Calculated properties

compound	space group	method	remark	result
CoNiSi4	R-3m	PBE	-	volume of the conventional unit cell (hexagonal axes, 18 atoms) 233.2 Å³
NaCd2GaTe4	I-42m	r2SCAN+rVV10	-	cell volume V (Z = 2) 545.1 Å³
AuSnBi	F-43m	BEEF-vdW	-	conventional cell volume (Z = 4) 348.1 Å³
Cs2InGaSe4	C2	r²SCAN	-	unit cell volume 588.4 Å³; number of atoms in the cell 16
galena (PbS)	-	r²SCAN	-	cell volume (Z = 4) 213.2 Å³
B2 LaAg	-	PET-OMAD-S (machine-learned potential)	-	volume of the conventional unit cell (2 atoms) 53.40 Å³; volume per atom 26.70 Å³
Rb2TiCl4Br2	I4/mmm	r²SCAN	-	conventional cell volume 532.8 Å³; number of atoms in the cell 18
PbSbO3	Fm-3m	PBE	-	conventional cell volume 625.0 Å³; number of formula units Z 8
CsIBr2	R-3m	AM05	-	cell volume V (hexagonal axes) 463.7 Å³; number of atoms in the cell 12
Co3Cu4	I4/mmm	r²SCAN	-	unit cell volume (Z = 2) 156.8 Å³; volume per atom 11.20 Å³
Pb4Zn4S7Se	Cm	PET-OMat-S (machine-learned potential)	-	cell volume V 800.3 Å³; number of formula units Z 2; volume per atom 25.01 Å³
CsRbInAlSe4	P4/nbm	r2SCAN+rVV10	-	unit cell volume (16 atoms) 480.3 Å³
HfTiSnS6	R-3	r2SCAN+D3(BJ)	-	cell volume V (hexagonal axes, Z = 6) 1169 Å³
Ba2C2O	P-3m1	PBE	-	volume of the conventional unit cell (Z = 1) 110.1 Å³; volume per atom 22.01 Å³
Ba2ReNiO6	Fm-3m	r²SCAN	doubtful	unit cell volume 521.0 Å³; number of atoms in the cell 40; volume per atom 13.02 Å³
NaLiTaNbO6	R3	PBE	-	volume of the unit cell (hexagonal axes, 30 atoms) 352.6 Å³; volume per atom 11.75 Å³
Cs3PoF	Pm-3m	r²SCAN	-	cell volume V 206.1 Å³; number of formula units Z 1; volume per atom 41.21 Å³
VCo4Al3	P4/mmm	r²SCAN	-	cell volume 92.26 Å³; number of atoms in the cell 8; volume per atom 11.53 Å³
Cu2CdGeS2Te2	Fmm2	r²SCAN	-	unit cell volume 766.8 Å³; number of formula units Z 4
LuBiO4	C2/c	r²SCAN	-	unit cell volume 305.2 Å³; number of formula units Z 4; volume per atom 12.72 Å³
CoCuAl	Imma	PBEsol	-	unit cell volume 146.3 Å³; number of formula units Z 4; volume per atom 12.19 Å³
Cs2RbInCl6	R3	r2SCAN+rVV10	-	volume of the conventional unit cell (hexagonal axes) 1050 Å³; number of atoms in the cell 30
V2SSe3	P3m1	PBE+D3(BJ)	-	cell volume 111.5 Å³; number of atoms in the cell 6
Sr3Lu2Fe2Nb2As2N6S	I4/mmm	r²SCAN	-	volume of the conventional unit cell (Z = 2) 603.4 Å³